DFT results

Within r2SCAN, Ac3MnRe2N8 (P-3m1) is found to have a J_s of 0.22 T and a Fermi-level spin polarization of -100 %. cubic ZnCo7 (Fm-3m) was studied in r2SCAN, where its J_s equals 1.63 T and its Fermi-level spin polarization equals -75 %. Within r2SCAN, Co5NiPt6 (Immm) is found to have a J_s of 0.99 T and a Fermi-level spin polarization of -59 %. rhombohedral Ac3CeRb4S8 (R-3m) was studied in r²SCAN+rVV10, where its J_s equals 0.023 T. monoclinic PuK2O2Cl4 (C2/m) was studied in r²SCAN+U, where its J_s equals 0.10 T. Within r²SCAN+rVV10, rhombohedral NpHgK2Cl6 (R3) is found to have a J_s of 0.099 T. Fe4Pt5Al (P4/mmm) was studied in r2SCAN, where its J_s equals 1.20 T and its Fermi-level spin polarization equals -52 %. tetragonal NbK2Cl6 (P4/mnc) was studied in r²SCAN+rVV10, where its J_s equals 0.049 T. CoNi3 (I4/mmm) was studied in r2SCAN, where its J_s equals 1.10 T and its Fermi-level spin polarization equals -76 %. Measurements on Co0.25Ni0.75 (alloy, fcc, Fm-3m) find a saturation moment per atom of 0.876 μB (298 K). Within r²SCAN+U+rVV10, ScCrCl6 (C2) is found to have a J_s of 0.18 T. monoclinic CrCs3O4 (C2) was studied in r²SCAN+U, where its J_s equals 0.062 T. cubic Np3Cs7O6Cl12 (I-43d) was studied in r²SCAN+U, where its J_s equals 0.054 T and its Fermi-level spin polarization equals 100 %. Within r2SCAN, tetragonal Y2LiSi2 (P4/mbm) is found to have a J_s of 0.080 T and a Fermi-level spin polarization of -36 %. cubic Os4PuP12 (Im-3) was studied in r2SCAN, where its J_s equals 0.19 T and its Fermi-level spin polarization equals 64 %. Within r2SCAN, orthorhombic Ta16Cu9O48 (Fmmm) is found to have a J_s of 0.096 T and a Fermi-level spin polarization of -100 %. Within r²SCAN+U, trigonal V3Na2O7 (P-3) is found to have a J_s of 0.22 T. Within r²SCAN+U, tetragonal SnFeCaF6 (P42nm) is found to have a J_s of 0.33 T. Within r2SCAN, tetragonal CoNbTi4 (P4/mmm) is found to have a J_s of 0.058 T and a Fermi-level spin polarization of 5 %. Within r2SCAN, cubic CrCu3S4 (P-43m) is found to have a J_s of 0.075 T and a Fermi-level spin polarization of 100 %. Li5Ni4CoO10 (C2/m) was studied in r²SCAN+U, where its J_s equals 0.28 T and its Fermi-level spin polarization equals 100 %. Sc3AgC (Pm-3m) was studied in r2SCAN, where its J_s equals 0.20 T and its Fermi-level spin polarization equals -10 %. cubic Mn4MgCu3O12 (Im-3) was studied in r²SCAN+U, where its J_s equals 0.57 T. monoclinic PuAg2K3Br9 (C2/m) was studied in r²SCAN+U, where its J_s equals 0.093 T and its Fermi-level spin polarization equals 81 %. Within r2SCAN, tetragonal Co9CeGe4 (I4/mcm) is found to have a J_s of 0.88 T and a Fermi-level spin polarization of 3 %. VCoB (Cmcm) was studied in r2SCAN, where its J_s equals 0.70 T and its Fermi-level spin polarization equals -15 %. monoclinic Ga3Mn4Nb2C3 (C2/c) was studied in r2SCAN, where its J_s equals 0.86 T and its Fermi-level spin polarization equals -13 %. Within r²SCAN+rVV10, rhombohedral NpBaCl6 (R-3) is found to have a J_s of 0.14 T. Within r2SCAN, tetragonal GaIrMnV (I-4m2) is found to have a J_s of 0.38 T and a Fermi-level spin polarization of -53 %. monoclinic K5O2Cl2 (C2/m) was studied in r²SCAN+rVV10, where its J_s equals 0.049 T and its Fermi-level spin polarization equals -100 %. Within r²SCAN+U+rVV10, trigonal Ni2NaRb3Cl9 (P-3m1) is found to have a J_s of 0.097 T and a Fermi-level spin polarization of 80 %. Within r2SCAN, tetragonal Sn3Pd12Mn (P4/mmm) is found to have a J_s of 0.23 T and a Fermi-level spin polarization of -9 %. Sr2AmRuO6 (P21/c) was studied in r2SCAN, where its J_s equals 0.25 T and its Fermi-level spin polarization equals 100 %.